First-principles data

Formula  Symmetry  System  Method  Remark  Result
ThRu2B2  Fddd  -  r²SCAN  -  interband imaginary permittivity ε″ at 3 eV 19; interband imaginary permittivity ε″ at 5 eV 10
ZnGa<sub>2</sub>S<sub>4</sub>  P-42m  gallium self-interstitial (Ga<sub>i</sub>)  r²SCAN with HSE06 band edges  -  no. of unpaired e⁻ (charge +3) 0.00; no. of unpaired e⁻ (charge +1) 0.00; no. of unpaired e⁻ (charge 0) 1; no. of unpaired e⁻ (charge -1) 0.00
VMo<sub>2</sub>Cr  F-43m  -  r²SCAN  -  electronic density of states at the Fermi level N(E<sub>F</sub>) 0.52 per eV per atom
Ti<sub>6</sub>C<sub>3</sub>O<sub>2</sub>  C2/m  (110) facet, 4.3 Å film  AM05  -  work function Φ 2.53 eV
ScHCl<sub>2</sub>  P6<sub>3</sub>/mmc  -  r²SCAN+rVV10  -  first-neighbor distance r(Sc–H) 2.00 Å; first-neighbor distance r(Sc–Cl) 2.62 Å
Si  -  aluminum-nitrogen pair (Al<sub>Si</sub>–N<sub>Si</sub>)  HSE06  at or just beyond a band edge in HSE06  double acceptor level (-1/-2) above E<sub>v</sub> 1.19 eV; double acceptor level (-1/-2) below E<sub>c</sub> -0.05 eV
tetragonal ZrO<sub>2</sub>(100) covered by tetragonal TiAl<sub>3</sub>(112)  -  -  r²SCAN+rVV10 with HSE06 band edges  this method failed a lab check: a barrier's change between two metals on one substrate  n-SBH 1.17 eV; p-SBH 4.52 eV
Y<sub>2</sub>CClF  P3m1  -  r²SCAN+rVV10  -  electric field gradient V<sub>zz</sub> at C 0.16 ×10²¹ V/m²; η<sub>Q</sub>(C) 0.00; electric field gradient V<sub>zz</sub> at Cl 3.18 ×10²¹ V/m²; η<sub>Q</sub>(Cl) 0.00; magnitude of e²qQ/h at the Cl site 6.29 MHz; Cl NQR frequency ν<sub>NQR</sub> (highest line) 3.14 MHz
Ti<sub>6</sub>RhSb<sub>2</sub>  P-62m  -  r²SCAN  -  electronic density of states at the Fermi level N(E<sub>F</sub>) 0.73 per eV per atom
IrSbP  P2<sub>1</sub>/c  -  r²SCAN + SOC  The undoped crystal's own electrons and holes change the coefficient by 10 μV/K or more up to 10¹⁸ per cm³ at 900 K, and the second set's often at heavier doping and lower temperature too. Those values hang on the gap, and on giving electrons and holes the same relaxation time. r2SCAN usually makes a gap too narrow. HSE06 gives these bands a gap of 1.39 eV  intrinsic conductivity per unit relaxation time (σ/τ) at T = 600 K 0.00055 ×10¹⁸ per Ω m s; intrinsic conductivity per unit relaxation time (σ/τ) at T = 900 K 0.030 ×10¹⁸ per Ω m s
HgZnSe2  Pmn21  -  r²SCAN+rVV10  -  highest phonon frequency ω<sub>max</sub> 233 cm-1; highest Γ-point LO phonon wavenumber 233 cm-1
Rb2KGaSb2  Ibam  -  r²SCAN+rVV10  -  m<sub>e</sub>* (DOS) 0.97 mₑ; conduction band effective density of states N<sub>c</sub> at 300 K 2.4e+19 cm^-3; CB1–CB2 separation 0.35 eV; hole eff. mass 1.5 mₑ; valence band DOS mass 4.1 mₑ; 300 K effective density of valence-band states N<sub>V</sub> 2.1e+20 cm^-3
In<sub>2</sub>BP<sub>3</sub>  I-4m2  -1.5% biaxial strain in the (001) plane  LDA  -  mean atomic volume 19.3 Å^3/atom
CoV<sub>2</sub>Se<sub>4</sub>  C2/m  -  r²SCAN  -  energy above the ground-state hull 19 meV per atom; cohesive energy of the solid 4.25 eV per atom; density 5.99 g/cm3
kiddcreekite (Cu<sub>6</sub>SnWS<sub>8</sub>)  -  -  GGA-PBEsol  -  conduction-band effective mass 0.13 mₑ
YPdAs  P6<sub>3</sub>mc  -  r²SCAN  -  ħω_p 1.02 eV; root-mean-square Fermi velocity 2.59 ×10⁵ m/s; ρ·λ 173 ×10⁻¹⁶ Ω m²; lowest free-carrier plasma energy 0.71 eV; max. plasma freq. 1.15 eV; product of bulk resistivity and mean free path (ρ<sub>0λ</sub>) along the optimal axis 153 ×10⁻¹⁶ Ω m²